First-principles data

Ag<sub>5</sub>AlTe<sub>4</sub> [#1] was studied in r2SCAN+rVV10, where its unit cell volume equals 262.6 Å³, its number of atoms in the cell equals 10 and its volume per atom equals 26.26 Å³.

CaY<sub>2</sub>Ga<sub>6</sub> [#191] was studied in DFT-r2SCAN, where its conventional cell volume equals 192.5 Å³ and its number of formula units Z equals 1.

Within DFT-PBEsol, TaCrAl10 [P312] is found to have a volume of the conventional unit cell of 183.1 Å³, a number of formula units Z of 1 and a volume per atom of 15.26 Å³.

Within PET-MAD-S 1.6 (machine-learned potential), germanium(IV) sulfide (GeS<sub>2</sub>) [#152] is found to have a cell volume of 210.7 Å³ and a number of formula units Z of 3.

NiPd2S6 [P21/c] was studied in r2SCAN+rVV10, where its conventional cell volume equals 330.3 Å³ and its number of atoms in the cell equals 18.

Within DFT-PBE, RuTiS<sub>4</sub> [#65] is found to have a volume of the conventional unit cell (Z = 2) of 223.9 Å³.

CsIn<sub>4</sub>As<sub>3</sub>Se<sub>2</sub> [#131] was studied in r2SCAN+rVV10, where its unit cell volume (Z = 2) equals 601.0 Å³.

Pr<sub>5</sub>Si<sub>3</sub> [#140] was studied in DFT-r2SCAN, where its unit cell volume (Z = 4) equals 876.2 Å³ and its volume per atom equals 27.38 Å³.

Within DFT-r2SCAN, Al<sub>2</sub>SnBi<sub>2</sub> [#139] (remark: doubtful: it relaxed to a cell whose proportions differ from the given one's by over 8%) is found to have a volume of the conventional unit cell of 268.7 Å³ and a number of formula units Z of 2.

Pb<sub>7</sub>Se<sub>3</sub>Te<sub>4</sub> [#160] was studied in GFN1-xTB (tight binding), where its cell volume V (hexagonal axes, 42 atoms) equals 1188 Å³.

FeTa<sub>3</sub>N<sub>6</sub> [#148] was studied in r2SCAN+rVV10, where its unit cell volume (hexagonal axes) equals 663.6 Å³ and its number of atoms in the cell equals 60.

In<sub>5</sub>Sb<sub>3</sub>S<sub>3</sub> [#25] was studied in DFT-r2SCAN, where its unit cell volume (Z = 1) equals 366.0 Å³ and its volume per atom equals 33.27 Å³.

In<sub>4</sub>N<sub>3</sub>P [#8] was studied in DFT-PBEsol, where its volume of the unit cell (Z = 2) equals 282.6 Å³.

Within r2SCAN0, PdTe2 [P-3m1] is found to have a volume of the conventional unit cell (Z = 1) of 74.28 Å³.

Te<sub>3</sub>Se [#12] was studied in DFT-HSE06, where its unit-cell volume equals 232.3 Å³ and its number of atoms in the cell equals 8.

Within PBE+U, Sr<sub>2</sub>FeP<sub>2</sub>O<sub>8</sub> [#12] is found to have a volume of the conventional unit cell of 391.0 Å³ and a number of formula units Z of 2.

Within DFT-r2SCAN, Ag<sub>3</sub>SeO<sub>3</sub>F<sub>3</sub> [#146] is found to have a unit cell volume (hexagonal axes, Z = 3) of 428.8 Å³ and a volume per atom of 14.29 Å³.

Within PET-MAD-S 1.6 (machine-learned potential), Si<sub>8</sub>GeCSn<sub>6</sub> [#38] is found to have a unit cell volume of 754.7 Å³ and a number of formula units Z of 2.

iron (Fe) [#225] was studied in CHGNet 0.3.0 (machine-learned potential), where its unit cell volume (4 atoms) equals 42.71 Å³.

antimony (Sb) [#221] was studied in PET-OMat-S (machine-learned potential), where its cell volume (1 atom) equals 29.69 Å³.

Within optPBE-vdW, TaTiPd<sub>4</sub>Zn<sub>2</sub> [#65] is found to have a conventional cell volume (Z = 2) of 245.5 Å³.

Sr<sub>2</sub>Ca<sub>2</sub>Mg<sub>2</sub>SbAsP<sub>2</sub> [#8] was studied in DFT-r2SCAN, where its volume of the conventional unit cell equals 535.6 Å³, its number of formula units Z equals 2 and its volume per atom equals 26.78 Å³.

In4Se3S [P3m1] was studied in PET-MAD-S 1.6+D3(BJ) (machine-learned potential), where its volume of the conventional unit cell equals 227.3 Å³ and its number of formula units Z equals 1.

LaSbS<sub>2</sub>Br<sub>2</sub> [#14] was studied in HSE06+D3, where its unit cell volume equals 1280 Å³, its number of formula units Z equals 8 and its volume per atom equals 26.66 Å³.